DFT results

rhombohedral K2BiSbO6 (R3, no. 146) by DFT (LDA) → cell volume (hexagonal axes) 474.3 Å³, number of atoms in the cell 30
Bi23CmSe30S6 (Cm) by r2SCAN+rVV10 → cell volume (120 atoms) 3574 Å³
In5AlO4 (P-3m1) by DFT-r2SCAN → cell volume 1315 Å³, number of formula units Z 8
trigonal SbTe (P-3m1, no. 164) by rev-vdW-DF2 → cell volume 388.9 Å³, number of formula units Z 6
triclinic C16H22Br6F2N2Sn (P-1, no. 2) by optB88-vdW (remark: doubtful: the cell isn't fully relaxed) → cell volume (49 atoms) 604.9 Å³
tetragonal In4BiSb2Se (I-42m, no. 121) by r2SCAN+SOC → cell volume 575.1 Å³, number of atoms in the cell 16
HfTa2N3 (P-3m1) by SevenNet-0 (machine-learned potential) → cell volume (6 atoms) 66.62 Å³
Hf6GaAl (P-6m2) by DFT-PBEsol → cell volume 156.1 Å³, number of atoms in the cell 8, volume per atom 19.51 Å³
trigonal Hg2ZnSeTe2 (P3m1, no. 156) by Stillinger-Weber (force field) → cell volume 177.7 Å³, number of formula units Z 1
tetragonal ZnNiP (P4/nmm, no. 129) by OFR2 → cell volume 77.58 Å³, number of atoms in the cell 6
orthorhombic KNiF5 (P212121, no. 19) by DFT-r2SCAN → cell volume (28 atoms) 369.6 Å³
tetragonal PbSn4Se5 (I4/mmm, no. 139) by PET-OMat-S (machine-learned potential) → cell volume 565.4 Å³, number of formula units Z 2, volume per atom 28.27 Å³